First-principles data

Within r2SCAN, TiFeZn in I4mm is found to have a G of 30.3 GPa, a Young's modulus E of 83.5 GPa, a Poisson's ratio of 0.38, a ρ_calc of 6.72 g/cm³, a bulk modulus of elasticity of 115 GPa and a universal anisotropy index A^U of 22.